formula	symmetry	method	result
NaBC	P-6m2	DFT-HSE06	cell volume V 28.44 Å³; number of formula units Z 1
cubic Fe₂CoPt	Fm3̄m	DFT-r2SCAN	volume of the conventional unit cell 207.7 Å³; number of formula units Z 4; volume per atom 12.98 Å³